{"compound": "CsMnP", "space_group": "P4/nmm, tetragonal", "system": "absolute temperature 600 K", "method": "r2SCAN+rVV10", "median speed (heat carriers along the worst direction) [km/s]": 0.89, "median lifetime (heat carriers along the worst direction) [ps]": 9.2}
{"compound": "Sr3Fe2O4Cl2", "space_group": "I4/mmm", "system": "at 300 K", "method": "r2SCAN+U", "median speed (heat carriers along the worst direction) [km/s]": 1.5, "median lifetime (heat carriers along the worst direction) [ps]": 8.1}
{"compound": "TlAs2O6", "space_group": "P-31m, trigonal", "system": "absolute temperature 300 K", "method": "r²SCAN", "median speed (heat carriers along the best direction) [km/s]": 2.1, "median lifetime (heat carriers along the best direction) [ps]": 3.7}
{"compound": "AgMnO2", "space_group": "C2/m, monoclinic", "system": "absolute temperature 600 K", "method": "r2SCAN+U", "median speed (heat carriers along the worst direction) [km/s]": 2.0, "median lifetime (heat carriers along the worst direction) [ps]": 3.8}